## Ca3Pd4Zn2 (C2/m)
r²SCAN results
plasma frequency ω<sub>p</sub>: 4.64 eV
root-mean-square Fermi velocity: 6.71 ×10⁵ m/s
product of resistivity and mean free path: 16.5 ×10⁻¹⁶ Ω m²
smallest principal plasma frequency: 3.82 eV
largest principal plasma frequency: 5.60 eV
resistivity–mean free path product along the best axis: 12.2 ×10⁻¹⁶ Ω m²

## SrLaRh (R-3m)
r2SCAN+rVV10 results
plasma frequency ω<sub>p</sub>: 2.46 eV
root-mean-square Fermi velocity: 4.22 ×10⁵ m/s
product of resistivity and mean free path: 36.4 ×10⁻¹⁶ Ω m²
smallest principal plasma frequency: 2.40 eV
largest principal plasma frequency: 2.57 eV
resistivity–mean free path product along the best axis: 33.8 ×10⁻¹⁶ Ω m²

## Y<sub>5</sub>BiP<sub>4</sub> (R-3m)
r²SCAN results
plasma frequency ω<sub>p</sub>: 2.49 eV
root-mean-square Fermi velocity: 5.86 ×10⁵ m/s
product of resistivity and mean free path: 47.7 ×10⁻¹⁶ Ω m²
smallest principal plasma frequency: 0.66 eV
largest principal plasma frequency: 3.02 eV
resistivity–mean free path product along the best axis: 32.7 ×10⁻¹⁶ Ω m²

## Pt<sub>2</sub>Ag<sub>8</sub>Au (C2/m)
r²SCAN results
plasma frequency ω<sub>p</sub>: 5.99 eV
root-mean-square Fermi velocity: 8.69 ×10⁵ m/s
product of resistivity and mean free path: 12.7 ×10⁻¹⁶ Ω m²
smallest principal plasma frequency: 5.87 eV
largest principal plasma frequency: 6.05 eV
resistivity–mean free path product along the best axis: 12.1 ×10⁻¹⁶ Ω m²

## Hf3Ru2Au (P4/mmm)
r²SCAN results
plasma frequency ω<sub>p</sub>: 4.18 eV
root-mean-square Fermi velocity: 5.36 ×10⁵ m/s
product of resistivity and mean free path: 15.9 ×10⁻¹⁶ Ω m²
smallest principal plasma frequency: 3.39 eV
largest principal plasma frequency: 4.53 eV
resistivity–mean free path product along the best axis: 14.1 ×10⁻¹⁶ Ω m²

## PtAu<sub>2</sub>Sn<sub>2</sub>Ge<sub>2</sub> (C2/m)
r²SCAN results
plasma frequency ω<sub>p</sub>: 5.83 eV
root-mean-square Fermi velocity: 9.07 ×10⁵ m/s
product of resistivity and mean free path: 14.0 ×10⁻¹⁶ Ω m²
smallest principal plasma frequency: 4.69 eV
largest principal plasma frequency: 7.04 eV
resistivity–mean free path product along the best axis: 10.4 ×10⁻¹⁶ Ω m²

## YCu<sub>8</sub>Al<sub>4</sub> (I4/mmm)
r²SCAN results
plasma frequency ω<sub>p</sub>: 4.74 eV
root-mean-square Fermi velocity: 5.85 ×10⁵ m/s
product of resistivity and mean free path: 13.6 ×10⁻¹⁶ Ω m²
smallest principal plasma frequency: 4.65 eV
largest principal plasma frequency: 4.93 eV
resistivity–mean free path product along the best axis: 12.4 ×10⁻¹⁶ Ω m²

## Hg<sub>2</sub>ReF<sub>6</sub> (P-31m)
r2SCAN+rVV10 results
plasma frequency ω<sub>p</sub>: 1.81 eV
root-mean-square Fermi velocity: 2.16 ×10⁵ m/s
product of resistivity and mean free path: 49.6 ×10⁻¹⁶ Ω m²
smallest principal plasma frequency: 0.71 eV
largest principal plasma frequency: 2.17 eV
resistivity–mean free path product along the best axis: 38.7 ×10⁻¹⁶ Ω m²

## Ta<sub>4</sub>Nb<sub>3</sub>Mo<sub>4</sub> (C2/m)
r²SCAN results
plasma frequency ω<sub>p</sub>: 5.80 eV
root-mean-square Fermi velocity: 5.05 ×10⁵ m/s
product of resistivity and mean free path: 8.09 ×10⁻¹⁶ Ω m²
smallest principal plasma frequency: 5.46 eV
largest principal plasma frequency: 6.30 eV
resistivity–mean free path product along the best axis: 7.09 ×10⁻¹⁶ Ω m²

## YRhAgAu (Pmmm)
r²SCAN results
plasma frequency ω<sub>p</sub>: 3.41 eV
root-mean-square Fermi velocity: 8.45 ×10⁵ m/s
product of resistivity and mean free path: 37.7 ×10⁻¹⁶ Ω m²
smallest principal plasma frequency: 3.25 eV
largest principal plasma frequency: 3.50 eV
resistivity–mean free path product along the best axis: 36.1 ×10⁻¹⁶ Ω m²

## Ag<sub>13</sub>Sb<sub>2</sub> (P-1)
r²SCAN results
plasma frequency ω<sub>p</sub>: 4.87 eV
root-mean-square Fermi velocity: 7.86 ×10⁵ m/s
product of resistivity and mean free path: 17.4 ×10⁻¹⁶ Ω m²
smallest principal plasma frequency: 4.22 eV
largest principal plasma frequency: 5.32 eV
resistivity–mean free path product along the best axis: 14.6 ×10⁻¹⁶ Ω m²

## ZrPdAgZn (F-43m)
r²SCAN results
plasma frequency ω<sub>p</sub>: 4.58 eV
root-mean-square Fermi velocity: 4.44 ×10⁵ m/s
product of resistivity and mean free path: 11.2 ×10⁻¹⁶ Ω m²